First-principles data

rev-vdW-DF2 gives orthorhombic Ir1 Na1 Sn2 (space group Cmcm, orthorhombic) a magnetic moment per formula unit of 0.00 μB.
r2SCAN+rVV10 predicts that monoclinic Eu2 Se4 Si1 (space group P2_1, monoclinic) has a total magnetic moment of 14.0 μB/formula unit.
r2SCAN predicts that orthorhombic Be2 Ga2 O5 (space group C222_1, orthorhombic) has a net moment per formula unit of 0.00 μB.
r2SCAN gives orthorhombic B2 Ca1 H8 (space group C222, orthorhombic) a net moment per formula unit of 0.00 μB.
HSE06 predicts that Cr3GaC2 (space group P63/mmc) has a net moment m per formula unit of 7.44 μB.
r2SCAN+U predicts that Pb2Mn7O9 (space group Amm2) (remark: the magnetic order is undecided) has a net magnetic moment of 5.00 μB per formula unit.
r2SCAN gives trigonal Ge4 La5 Y1 (space group P312, trigonal) (remark: the magnetic order is undecided) a magnetic moment of 1.55 μB per formula unit.
r2SCAN+rVV10 gives orthorhombic Mo1 O12 Te3 Y2 (space group Pnma, orthorhombic) a net magnetic moment of 0.00 μB per formula unit.
r2SCAN predicts that defect chalcopyrite HgGa2Se4 has a total magnetic moment of 0.00 μB per formula unit.
r2SCAN gives tetragonal Mg1 Pd2 Y2 (space group P4/mbm, tetragonal) a net moment per formula unit of 0.00 μB.
r2SCAN+rVV10 predicts that h-GaTe has a magnetic moment of 0.00 μB per formula unit.
r2SCAN gives Lu2Fe2O3Se2 (space group I4/mmm) (remark: another spin order may be lower) a total magnetic moment of 8.00 μB/formula unit.